First-principles data

Within r2SCAN+D3(BJ)-ATM, trigonal tellurium is found to have a cell volume V (3 atoms) of 104.5 Å³. Within PET-OMat-S (machine-learned potential), Pb$_{2}$CdBeSe$_{4}$ (P3m1) is found to have a unit cell volume of 244.0 Å³ and a number of formula units Z of 1. Within PBEsol, InGaB2N4 (Pm) is found to have a volume of the unit cell (8 atoms) of 83.77 Å³. Within PBE, CrWCN (R3m) is found to have a unit-cell volume (hexagonal axes, 12 atoms) of 118.3 Å³.